Calculated properties

When Zr3O3N2 (space group Cmcm) is calculated with DFT (r2SCAN), the Frohlich mass (hole) is 1.2 m_e and the Fröhlich effective mass for electrons is 1.3 m_e.